| compound | symmetry | functional | result |
|---|---|---|---|
| Cs2LiAlBr6 | Fm-3m | r2SCAN+rVV10 shifted to the HSE06 gap | n(0) 1.85; optical dielectric constant 3.44; optical constant n at 589 nm 1.89; V_d 32; lowest photon energy with direct absorption coefficient α_dir ≥ 1 μm⁻¹ 4.01 eV; computed absorption onset relative to the band gap 0.42 eV |
| lead titanium vanadium oxide (Pb₂TiVO₆) | I4mm, #107 | r2SCAN+U shifted to the HSE06 gap | n(0) 2.26; optical dielectric constant 5.09; optical constant n at 589 nm 2.33; double refraction at long wavelengths 0.082; 589 nm birefringence 0.082; V_d 25 |
| IrPCl₂ | P3m1, #156 | r2SCAN+rVV10 shifted to the HSE06 gap | n(0) 2.54; optical dielectric constant 6.46; optical constant n at 589 nm 2.68; double refraction at long wavelengths 0.163; 589 nm birefringence 0.228; V_d 14 |
| K₂TeBr₄ | I4/mmm, #139 | r2SCAN+rVV10 shifted to the HSE06 gap | n(0) 2.01; optical dielectric constant 4.05; optical constant n at 589 nm 2.12; double refraction at long wavelengths 0.481; 589 nm birefringence 0.590; lowest photon energy with direct absorption coefficient α_dir ≥ 1 μm⁻¹ 2.84 eV |
| Rb4PoS | R-3m | r2SCAN shifted to the HSE06 gap + SOC | n(0) 1.92; optical dielectric constant 3.70; optical constant n at 589 nm 2.14; double refraction at long wavelengths 0.017; 589 nm birefringence 0.107; lowest photon energy with direct absorption coefficient α_dir ≥ 1 μm⁻¹ 1.88 eV |
| KNaGeO₃ | Pna2₁, #33 | r2SCAN shifted to the HSE06 gap | n(0) 1.64; optical dielectric constant 2.67; optical constant n at 589 nm 1.65; double refraction at long wavelengths 0.045; 589 nm birefringence 0.047; V_d 47 |
| P4O3S6 | P21/m | r2SCAN+rVV10 shifted to the HSE06 gap | n(0) 2.08; optical dielectric constant 4.35; optical constant n at 589 nm 2.16; double refraction at long wavelengths 0.088; 589 nm birefringence 0.097; V_d 20 |
| SrLa2Cu2O6 | I4/mmm | r2SCAN shifted to the HSE06 gap | n(0) 2.29; optical dielectric constant 5.25; optical constant n at 589 nm 2.45; double refraction at long wavelengths 0.339; 589 nm birefringence 0.496; V_d 8.6 |
| ScAgPo2 | P-3m1 | r2SCAN+rVV10 shifted to the HSE06 gap | n(0) 3.87; optical dielectric constant 15.0; optical constant n at 589 nm 3.98; double refraction at long wavelengths 0.222; 589 nm birefringence 0.504; lowest photon energy with direct absorption coefficient α_dir ≥ 1 μm⁻¹ 1.25 eV |
| rubidium cobalt oxide (Rb₂Co₂O₃) | Pnma, #62 | r2SCAN+U shifted to the HSE06 gap | n(0) 1.79; optical dielectric constant 3.22; optical constant n at 589 nm 1.86; double refraction at long wavelengths 0.062; 589 nm birefringence 0.080; V_d 16 |
| cesium bismuth uranium sulfide (Cs₃BiU₂S₉) | P-3m1, #164 | r2SCAN+rVV10 shifted to the HSE06 gap | n(0) 3.10; optical dielectric constant 9.61; optical constant n at 589 nm 2.91; double refraction at long wavelengths 0.121; 589 nm birefringence 0.432; lowest photon energy with direct absorption coefficient α_dir ≥ 1 μm⁻¹ 1.27 eV |
| SrSi₇N₁₀ | Pc, #7 | r2SCAN shifted to the HSE06 gap | n(0) 1.95; optical dielectric constant 3.78; optical constant n at 589 nm 1.98; double refraction at long wavelengths 0.015; 589 nm birefringence 0.016; V_d 45 |
| Sr₃LaMn₂Ti₂O₁₂ | P1, #1 | r2SCAN+U shifted to the HSE06 gap | n(0) 2.36; optical dielectric constant 5.57; optical constant n at 589 nm 2.67; double refraction at long wavelengths 0.206; 589 nm birefringence 0.691; lowest photon energy with direct absorption coefficient α_dir ≥ 1 μm⁻¹ 2.19 eV |
| PbInBr₂F | Pmmn, #59 | r2SCAN+rVV10 shifted to the HSE06 gap | n(0) 2.25; optical dielectric constant 5.06; optical constant n at 589 nm 2.40; double refraction at long wavelengths 0.135; 589 nm birefringence 0.173; V_d 10 |
| PdCl5 | P-1 | r2SCAN+rVV10 shifted to the HSE06 gap | n(0) 2.49; optical dielectric constant 6.19; optical constant n at 589 nm 2.34; double refraction at long wavelengths 0.584; 589 nm birefringence 0.633; lowest photon energy with direct absorption coefficient α_dir ≥ 1 μm⁻¹ 1.78 eV |
| BaSrFe4O8 | P-31m | r2SCAN+U shifted to the HSE06 gap | n(0) 1.95; optical dielectric constant 3.82; optical constant n at 589 nm 2.01; double refraction at long wavelengths 0.024; 589 nm birefringence 0.031; V_d 22 |
| neodymium oxytungstate (Nd₂WO₆) | P2₁2₁2₁, #19 | r2SCAN shifted to the HSE06 gap | n(0) 2.07; optical dielectric constant 4.30; optical constant n at 589 nm 2.13; double refraction at long wavelengths 0.035; 589 nm birefringence 0.038; V_d 30 |
| C₁₈H₂₀N₂O₄S₂ | P-1, #2 | r2SCAN+rVV10 shifted to the HSE06 gap | n(0) 1.80; optical dielectric constant 3.24; optical constant n at 589 nm 1.86; double refraction at long wavelengths 0.442; 589 nm birefringence 0.526; V_d 18 |
| RbNaPtF6 | P312 | r2SCAN shifted to the HSE06 gap | n(0) 1.47; optical dielectric constant 2.16; optical constant n at 589 nm 1.48; double refraction at long wavelengths 0.009; 589 nm birefringence 0.010; V_d 52 |
| potassium uranium sulfide (K₅US₅) | C2/m, #12 | r2SCAN+rVV10 shifted to the HSE06 gap | n(0) 1.97; optical dielectric constant 3.89; optical constant n at 589 nm 2.09; double refraction at long wavelengths 0.015; 589 nm birefringence 0.051; lowest photon energy with direct absorption coefficient α_dir ≥ 1 μm⁻¹ 3.01 eV |
| C₁₄H₁₅NO | P-1, #2 | r2SCAN+rVV10 shifted to the HSE06 gap | n(0) 1.73; optical dielectric constant 3.01; optical constant n at 589 nm 1.77; double refraction at long wavelengths 0.229; 589 nm birefringence 0.250; V_d 31 |
| KAg5S3 | P-62c | r2SCAN shifted to the HSE06 gap | n(0) 2.56; optical dielectric constant 6.54; optical constant n at 589 nm 2.96; double refraction at long wavelengths 0.068; 589 nm birefringence 0.082; lowest photon energy with direct absorption coefficient α_dir ≥ 1 μm⁻¹ 1.91 eV |
| BaRuPoO₆ | P312, #149 | r2SCAN shifted to the HSE06 gap | n(0) 2.79; optical dielectric constant 7.78; double refraction at long wavelengths 0.890; 589 nm birefringence 0.712; lowest photon energy with direct absorption coefficient α_dir ≥ 1 μm⁻¹ 1.60 eV; computed absorption onset relative to the band gap 0.03 eV |
| UP₂O₆F₂ | P-3m1, #164 | r2SCAN+rVV10 shifted to the HSE06 gap | n(0) 1.63; optical dielectric constant 2.66; optical constant n at 589 nm 1.65; double refraction at long wavelengths 0.082; 589 nm birefringence 0.090; V_d 55 |